Computed values

Task: estimate the r²SCAN with independent particles and HSE06's gap result for Zn2NiO4 (space group P4122) (gap: HSE06, wavelength: 589, thickness: 500).
Answer: spread of the onset of absorption between polarisations 0.05 eV, absorption coefficient at 589 nm 0.00 per μm, limiting solar efficiency of a film 500 nm thick 14.8 % and electronic permittivity by independent particles 7.23

Q: What does r²SCAN with independent particles and HSE06's gap give for zircon-type ZrSiO₄ (gap: HSE06, wavelength: 589, thickness: 500)?
A: The spread of the onset of absorption between polarisations is 0.01 eV, the absorption coefficient at 589 nm is 0.00 per μm, the limiting solar efficiency of a film 500 nm thick is 0.0 %, the electronic permittivity by independent particles is 3.57 and the Abbe number is 51.5.
In experiments on it, the electronic permittivity is 3.84 (zircon, above 10^12 Hz).